Simulation summary

At the r2SCAN level, NaSrSmO3 (Imm2) (remark: 4f moments left out) shows a magnetic moment of 0.00 μB/formula unit.
At the HSE06 level, magnesium copper zinc arsenide (MgCu₂ZnAs₂) (P4mm) shows a magnetic moment of 0.00 μB/formula unit.
According to PBE, I₂Li₄O (P6̄) has a magnetic moment of 0.00 μB/formula unit.
According to r2SCAN, Ba₁₂Pt₂Au₅ intermetallic (C2/m) has a magnetic moment of 0.78 μB/formula unit.
At the r2SCAN level, AcPtAl intermetallic (P4/nmm) shows a magnetic moment of 0.00 μB/formula unit.
At the r2SCAN level, BaSrV2O6 (P4/mmm) shows a magnetic moment of 2.0 μB/formula unit.
At the r2SCAN+rVV10 level, K2MgTe2 (Ibam) shows a magnetic moment of 0.00 μB/formula unit.
According to r2SCAN+rVV10, strontium cadmium arsenide (Sr₂Cd₂As₃) (C2/m) has a magnetic moment of 0.00 μB/formula unit.